Calculated properties

Formula & Space group & Case & Theory & Result \\
\hline
Tl2PbI2Cl2 & I4/mmm & - & r2SCAN+rVV10 & hole mass (in the ab plane) 0.25 m_e; hole mass (along c) 2.6 m_e \\
Rh$_2$ErSi$_2$ & I4/mmm & (103)-oriented surface, Rh termination above Si & r²SCAN & surface energy 1.8 J/m2 \\
Co2SiO4 & Fd-3m & - & r2SCAN+U & calculated band gap 2.6 eV \\
Sc$_3$YO$_6$ & P2$_1$/m & - & r²SCAN & electronic permittivity by r2SCAN 4.51 \\
CsBaF3 & R3c & - & GGA-PBEsol & formation energy -3.4 eV/atom \\
WSi & P4/mmm & (001) surface & r²SCAN & surface energy 2.4 J/m2 \\
BaLa2Cu6 & P6/mmm & - & r²SCAN & electrons per atom (filled shells, Cu 3d) 9.8; band centre from the Fermi level (filled shells, Cu 3d) -3.11 eV \\
Cu2ZnGeS4(001) on a cubic ZnS(100) substrate & - & - & r2SCAN+rVV10 & work of separation 1.39 J/m²; shortest distance across 2.26 Å; interface dipole -0.693 eV \\
Cs8Ir3O8 & C2/m & - & r2SCAN+rVV10 & calculated band gap with spin-orbit coupling 0.00 eV \\
Ga$_3$CrY$_3$Ge$_2$ & P$\bar{6}$2m & - & r2SCAN + spin-orbit coupling & magnetic anisotropy constant 0.071 MJ/m³; magnetic anisotropy energy 0.079 meV per magnetic atom \\
GeO & P2$_1$2$_1$2$_1$ & interstitial O (O$_{\mathrm{i}}$) & r2SCAN, against HSE06's band edges & defect's acceptor level, above the valence-band top 1.11 eV; defect's deepest level, from the nearer band edge 0.53 eV \\
Zn$_3$Pt$_2$IrZr$_3$ & P$\bar{6}$2m & - & r²SCAN & bulk modulus 139 GPa \\
Rh2O3(II)-type Ga$_2$O$_3$ & - & for T = 600 K & r²SCAN & cubic forces at classical thermal displacements percent of harmonic 19; four phonon percent of heat carrying phonons scattering 9; tunnelling percent of conductivity 20 \\
WIr$_2$TiRb$_2$O$_{12}$ & Cm & - & r²SCAN & largest atomic moment 0.95 μB; magnetisation 0.00 T; lead of parallel spins over the best other order -30 meV per magnetic atom \\
kotoite (Mg$_3$B$_2$O$_6$) & - & conduction-band electrons & HSE06 + spin-orbit coupling & Seebeck coefficient at 900 K (doping 1e+18 per cm³) -535 μV/K; Seebeck coefficient at 900 K (doping 1e+19 per cm³) -338 μV/K; Seebeck coefficient at 900 K (doping 1e+20 per cm³) -156 μV/K \\
LaGaSe2 & Pmn21 & neutral Ga vacancy, 32-atom cell, from the pure elements & r2SCAN+D3(BJ) & formation energy 1.1 eV \\